Sr5P4 (space group Cmce), holes; HSE06 with spin–orbit coupling; S (600 K, doping 1e+18 cm⁻³) 604 μV/K; S (600 K, doping 1e+19 cm⁻³) 406 μV/K; S (600 K, doping 1e+20 cm⁻³) 209 μV/K; S (600 K, doping 1e+21 cm⁻³) 43 μV/K